compound & space group & functional & remark & ΔE$_{f}$ [eV atom⁻¹] \\
\hline
strontium molybdenum oxide Sr$_{4}$MoO$_{6}$ & R$\bar{3}$c & r2SCAN meta-GGA & - & -2.8 \\
magnesium nickel oxide Mg$_{5}$Ni$_{8}$O$_{13}$ & P3 & r²SCAN+U & - & -1.9 \\
intermetallic Fe$_{9}$Al$_{2}$Zn & P$\bar{3}$m1 & MACE-MPA-0 (machine-learned potential) & - & -0.1 \\
AgFeO(SeO3) & Pnma & r²SCAN+U+rVV10 & - & -0.9 \\
Sn$_{3}$Se$_{2}$S$_{4}$ & P$\bar{1}$ & SCAN & doubtful: it includes the strain energy of another functional's geometry & -0.4 \\
intermetallic MgScTi & P4/nmm & MACE-MPA-0 (machine-learned potential) & - & 0.0 \\
intermetallic MnRhAl$_{2}$ & I4/mmm & r2SCAN meta-GGA & - & -0.7 \\
AgGa4AlTe8 & P-42m & DFT (PBEsol) & - & -0.3 \\
sodium chromium selenide NaCr$_{2}$Se$_{4}$ & P2/m & r2SCAN meta-GGA & - & -0.9 \\
intermetallic Sc$_{4}$ZnGa & C2/m & r2SCAN meta-GGA & - & -0.4 \\
titanium zinc tin nitride Ti$_{4}$ZnSnN$_{2}$ & P$\bar{6}$m2 & r2SCAN meta-GGA & - & -1.1 \\
Al$_{2}$Si$_{34}$C$_{35}$O & Amm2 & r2SCAN meta-GGA & - & -0.3 \\